Mn1 Ta1 Te2 (P3m1), double counting: fixed, bands: r2scan, kelvin: 600 by r2SCAN+DMFT at 600 K with a fixed double counting -> smaller of the magnetic-ion shares of the valence and conduction band edge states in DMFT, taken as 0 when no gap exists or a wide band sets it 0.00 %
Al4 C2 S1 Se1 (I-4), +1.8% shear strain between [100] and [001] by evGW0@r2SCAN -> computed bandgap 2.55 eV
Co2 Cu1 Ta1 (P4/mmm) by r2SCAN meta-GGA -> optical absorption per unit volume of a small spherical particle in water between 400 and 700 nm 7.7 μm²/μm³, optical absorption per unit volume of a small spherical particle in water between 700 and 1350 nm 2.3 μm²/μm³
Bi3SnSe6 (P21/m) by r2SCAN+rVV10 -> PDOS(E_F) of bismuth 6s orbitals per eV per atom of Bi 0.028, PDOS(E_F) of bismuth 6p orbitals per eV per atom of Bi 0.066, PDOS(E_F) of tin 5s orbitals per eV per atom of Sn 0.54, PDOS(E_F) of tin 5p orbitals per eV per atom of Sn 0.26, PDOS(E_F) of selenium 4p orbitals per eV per atom of Se 0.30
Lu3Ru2Pd (P4/mmm) by r2SCAN meta-GGA -> optical absorption per unit volume of a small spherical particle in water between 400 and 700 nm 21 μm²/μm³, optical absorption per unit volume of a small spherical particle in water between 700 and 1350 nm 5.7 μm²/μm³
SiSe2 (I-42d), O on Se's site, in the growth that favours it most by r2SCAN+rVV10 with HSE06 band edges -> defect formation energy at mid-gap 0.84 eV
Pd2Pt5Al (I4/mmm) by r2SCAN meta-GGA -> plasma frequency ω_p 4.44 eV, square root of the mean-square Fermi velocity 3.49 ×10⁵ m/s, ρ_0λ product 10.5 ×10⁻¹⁶ Ω m², ħω_p,min 2.48 eV, maximum plasma frequency 5.14 eV, resistivity × MFP along the best axis 8.11 ×10⁻¹⁶ Ω m²
C₁₀H₉ClN₂O₆ (P-1) by r2SCAN+rVV10 -> average Bader charge of C 0.29 e, average Bader charge of H 0.07 e, average Bader charge of O -0.70 e, average Bader charge of N 0.41 e, average Bader charge of Cl -0.12 e
Ba2 Ca1 Cu1 F14 Ni2 (Cc) by r2SCAN+U -> formation energy relative to the convex hull 5 meV atom⁻¹, mass density 4.83 g/cm³
Ba2 Cl7 Gd1 (P2₁/c) by r2SCAN+rVV10 shifted to the HSE06 gap -> refractive index at 589 nm in a direction 20° from the a axis 1.75, b-axis refractive index at 589 nm 1.77, n at 589 nm along the indicatrix axis 20° from the crystallographic c axis 1.77
Tl2TiGe3O9 (P63/m) by r2SCAN meta-GGA -> shear modulus 32.9 GPa, E-modulus 86.1 GPa, lateral contraction ratio ν 0.31, mass density 6.20 g/cm³, bulk modulus under hydrostatic loading 73.0 GPa, universal anisotropy index (5G_V/G_R + K_V/K_R − 6) 0.73
wurtzite AlN (P63mc), C on N's site next to a vacancy of Al by HSE06 hybrid DFT (remark: C_N–v_Al can rearrange into a lower defect) -> net spin moment at charge -2 0 μB, net spin moment at charge -3 1 μB
Ba2 O6 Pd1 Sc1 (Fm-3m) by r2SCAN meta-GGA -> 2p-projected electron count per O site in the occupied bands 5.0, E_F-referenced center of mass of the occupied O 2p partial DOS -1.94 eV
Ag2 Hg1 I4 (P-42m), mercury antisite on the silver site, in equilibrium with the phases into which the crystal would decompose by r2SCAN+rVV10 with HSE06 band edges (remark: further charges may be stable) -> formation energy at the VBM for charge state +1 -0.72 eV, formation energy at the VBM for charge state -1 2.34 eV
Y4Ga12Al (Im-3m) by r2SCAN meta-GGA -> reflectance at a wavelength of 450 nm 67 %, reflectance at a wavelength of 550 nm 73 %, reflectance at a wavelength of 633 nm 72 %, reflectance at a wavelength of 650 nm 72 %
Ba2 O6 Pt1 Y1 (Fm-3m) by r2SCAN meta-GGA -> density of states at the Fermi level 0.46 per eV per atom